BiCuW2O8 in P-1 | r2SCAN | Pugh's ratio B/G 2.00 | P-wave velocity VP 4.35 km/s | speed of sound (transverse waves) 2.38 km/s | Debye velocity 2.66 km/s | TD 334 K | amorphous limit of the lattice thermal conductivity 0.90 W/(m·K)